| formula | space group | functional | result |
|---|---|---|---|
| AgMoO₂F₄ | P1 | r2SCAN+U | ρ 4.44 g cm⁻³; signed distance to the hull of all other phases (positive above) 0 meV per atom |
| BaIr2P2 | I4/mmm | r2SCAN | ρ 9.70 g cm⁻³; E_coh per atom 5.59 eV atom⁻¹; electronic density of states at the Fermi level N(EF) 0.49 per eV per atom |